First-principles data

- Zr6CoAl2 (space group P-62m): r2SCAN meta-GGA site-averaged Co spin moment (incl. induced contributions) 0.07 μ_B